Computed values

Q: What does DFT (PBEsol) give for Lu3PBi2 [P-3m1, trigonal]?
A: The volume of the conventional unit cell is 153.6 Å³ and the number of formula units Z is 1.

Task: estimate the DFT (PBEsol) result for V2IrC [R-3m, rhombohedral].
Answer: volume of the conventional unit cell (hexagonal axes, Z = 3) 134.7 Å³

Q: What does r2SCAN+rVV10 give for InAlSe3 [Cmc2_1, orthorhombic]?
A: The conventional cell volume is 513.8 Å³ and the number of formula units Z is 4.

Task: estimate the HSE06 hybrid DFT result for MgHf2 [C2/m, monoclinic].
Answer: unit cell volume 136.9 Å³ and number of atoms in the cell 6

Task: estimate the DFT (PBEsol) result for Sr2SnTiO6 [Pmm2, orthorhombic].
Answer: unit cell volume 126.9 Å³ and number of formula units Z 1

Q: What does DFT (PBEsol) give for HfTaRe [Imma, orthorhombic]?
A: The volume of the unit cell (Z = 4) is 216.9 Å³ and the volume per atom is 18.07 Å³.

Q: What does PBE+rVV10L give for Li4CaCdGe2 [R-3m, rhombohedral]?
A: The volume of the unit cell (hexagonal axes) is 426.4 Å³ and the number of formula units Z is 3.

Q: What does r2SCAN meta-GGA give for Al3NPAs [P3m1, trigonal]?
A: The unit cell volume (12 atoms) is 211.2 Å³ and the volume per atom is 17.60 Å³.